rev-vdW-DF2 gives trigonal ordered MoS0.5Te1.5 (space group P3m1, no. 156) (P3m1 ordered phase, 18% dissimilar pairs) (remark: doubtful: a label or description may not fit the structure that was computed) an energy relative to the P3m1 order with 22% unlike pairs of -0.435 meV/atom.